thallium zirconium sulfide Tl2ZrS3 (No. 11)
functional: r2SCAN+rVV10
shear modulus: 19.0 GPa
Young's modulus: 48.9 GPa
Poisson ratio: 0.28
density: 6.53 g/cm³
hydrostatic bulk modulus: 37.1 GPa
universal anisotropy index: 1.6

SrPd9Al2 (I41/amd)
functional: DFT-r2SCAN
absorption of a small sphere in water (400 to 700 nm): 17 μm²/μm³
absorption of a small sphere in water (700 to 1350 nm): 6.8 μm²/μm³

SrCaCu2Ga2 intermetallic (No. 164)
functional: DFT-r2SCAN
unscreened plasma energy of free electrons: 5.43 eV
least unscreened plasma energy over polarisations: 3.87 eV
lowest plasmon: 3.36 eV
width of clear window above plasmon: 0.00 eV
plasmonic quality −ε1/ε2 at 633 nm: 1.6
sunlight absorbed by an opaque piece: 29 %

CaY2MoO6 (P1)
functional: DFT-HSE06
electronic permittivity: 4.00
refractive index: 2.00
birefringence: 0.080
reflectance below the gap: 0.111
electronic polarisability: 16.3 Å³ per formula unit

scandium rhodium germanide Sc4Rh7Ge6 (No. 229), neutral Rh vacancy (V(Rh))
functional: DFT-r2SCAN
change of the net moment by a vacancy: 0.00 μB

K3CaCr2O8H (C2/m)
functional: r2SCAN+U
electron mass (along a): 5.7 m_e
electron mass (along b): 13 m_e

SnGaPdIrSr (No. 129)
functional: DFT-r2SCAN
field gradient Vzz (Sn): -1.39 ×10²¹ V/m²
field gradient's asymmetry (Sn): 0.00

MnFe2Co (I4/mmm), (111) surface
functional: DFT-r2SCAN
work function: 4.35 eV

Cu5SeS4 (I4/mmm)
functional: r2SCAN+rVV10
net moment: 0.00 μB/atom

Zr3GeO8 (No. 121)
functional: DFT-r2SCAN
lattice thermal conductivity along a at 300 K by the Boltzmann equation in r2SCAN: 4.92 W/(m K)
lattice thermal conductivity along b at 300 K by the Boltzmann equation in r2SCAN: 4.92 W/(m K)
lattice thermal conductivity along c at 300 K by the Boltzmann equation in r2SCAN: 3.88 W/(m K)
free path beyond which half of the heat is carried at 300 K by the Boltzmann equation in r2SCAN: 10.0 nm
mean lattice thermal conductivity with one isotope of each element at 300 K by the Boltzmann equation in r2SCAN: 4.60 W/(m K)
share of the heat-carrying phonons' scattering that is by four-phonon collisions at 300 K by the Boltzmann equation in r2SCAN: 8.0 %

Y2RuF2 (I4/mmm)
functional: DFT-r2SCAN
mean Bader basin volume (Y): 14.0 Å³
mean Bader basin volume (Ru): 30.5 Å³
mean Bader basin volume (F): 11.4 Å³

nickel platinum oxide Ni3PtO5 (No. 12)
functional: r2SCAN+U
density: 8.01 g/cm³